DFT results

r2SCAN run on TaW₅Mo₂ (space group Pbam, No. 55) finished: average Bader charge of Ta = 0.74 e, average Bader charge of W = -0.14 e, average Bader charge of Mo = -0.02 e
WC run on Ag2InGaO4 (space group P-3m1) (remark: doubtful: it includes the strain energy of another functional's geometry) finished: formation energy per atom = -1.14 eV atom⁻¹
r2SCAN run on Y6PtSe5 (space group C2/m) finished: formation energy per atom = -1.95 eV atom⁻¹
r2SCAN with HSE06 band edges run on normal spinel magnesium aluminate, Cl-on-O substitution, under the most favorable growth conditions for the defect (remark: further charges may be stable) finished: E_form at the VBM (q = +1) = -2.18 eV
HSE06 run on NaInBr₃ (space group R3, No. 146) finished: calculated VBM–CBM gap = 2.49 eV
r2SCAN+rVV10 run on Ta₃SeBr₆Cl (space group P3m1, No. 156) finished: energy above hull (E_hull) = 10 meV/atom, E_coh per atom = 4.56 eV atom⁻¹, mass density = 6.78 g/cm³, formation energy with SOC = -1.104 eV atom⁻¹
r2SCAN run on Li₄Zn₂F₉ (space group P-3c1, No. 165) finished: net spin moment = 0.07 μB per atom
r2SCAN run on Ba₄Cu₃Ge₂₀ (space group Pm-3n, No. 223) finished: shear modulus μ = 32.9 GPa, elastic modulus = 84.4 GPa, Poisson's ratio = 0.28, mass density = 5.97 g/cm³, bulk modulus (K) = 64.9 GPa, A^U = 0.23
r2SCAN run on Zr₆RhIn₂ (space group P-62m, No. 189) finished: ε″ (interband, 3 eV) = 14, ε″ (interband, 5 eV) = 8.6
r2SCAN+rVV10 run on WS₂(0001) with a TaSi₂(0001) overlayer (remark: this method failed a lab check: work of separation) finished: ideal work of separation = 0.68 J m-2
r2SCAN run on CaCu₄Si₂ (space group I4/mcm, No. 140) finished: 3d orbital population per Cu atom (occupied states) = 9.7, occupied Cu 3d band centre relative to E_F = -3.68 eV, 3p orbital population per Si atom (occupied states) = 3.7, occupied Si 3p band centre relative to E_F = -3.62 eV
r2SCAN run on NiPt (space group I41/amd) finished: bulk elastic modulus = 233 GPa
LDA run on InGaAl₂B₂P₆ (space group P1, No. 1) finished: harmonic average of the effective mass of holes over crystal directions = 0.278 m_e
r2SCAN+rVV10 run on ordered Ba₀.₂Sr₀.₈S (space group Immm, No. 71), at T = 600 K finished: 100 × F_cubic/F_harmonic at classical thermal displacements = 25, percent 4-phonon contribution to τ⁻¹ of heat-carrying phonons = 12, percentage of κ_lat carried by phonon coherences = 7
r2SCAN run on Ti₃Ga/AlGaSb₂(001) metal-semiconductor junction finished: interface energy = 0.58 J m-2
r2SCAN run on Pd₆AgGe (space group P4/mmm, No. 123) finished: average Bader charge of Pd = -0.11 e, average Bader charge of Ag = 0.15 e, average Bader charge of Ge = 0.52 e